Simulation summary

Calculations on Fe4 Li2 S7 (space group P1, No. 1) with r²SCAN yield a magnetic moment per formula unit of 0.00 μB.
With r²SCAN, we obtain for Ga1 Li2 Pt1 (space group F-43m, No. 216) a magnetic moment per formula unit of 0.00 μB.
With LAK, we obtain for In1 Mn1 (space group P6/mmm, No. 191) (remark: another spin order may be lower) a magnetic moment per formula unit of 3.66 μB.
Calculations on KGeSiH (space group P-3m1) with r²SCAN yield a magnetic moment per formula unit of 0.00 μB.
With r²SCAN, we obtain for LaCeCuO4 (space group Cmcm) (remark: another spin order may be lower) a magnetic moment per formula unit of 0.55 μB.
With r2SCAN+rVV10, we obtain for Cu2 I1 La2 (space group P63/mmc, No. 194) a magnetic moment per formula unit of 0.00 μB.
With GGA-PBE, we obtain for Zr3VO8 (space group Immm) (remark: another spin order may be lower) a magnetic moment per formula unit of 1.00 μB.
Calculations on La2NiSe4 (space group Fmmm) with GGA-PBEsol yield a magnetic moment per formula unit of 0.00 μB.
With GGA-PBEsol, we obtain for RhPdPbSb (space group P3m1) a magnetic moment per formula unit of 0.00 μB.
Calculations on Co1 Ir2 Ni1 O6 (space group Pmmm, No. 47) with r2SCAN+U (remark: the magnetic order is undecided) yield a magnetic moment per formula unit of 0.98 μB.
Calculations on Co1 Fe2 Rh1 (space group Fm-3m, No. 225) with DFT-LDA yield a magnetic moment per formula unit of 8.34 μB.
With r2SCAN+D4, we obtain for tetragonal scheelite bismuth vanadate (space group I41/a, No. 88) a magnetic moment per formula unit of 0.00 μB.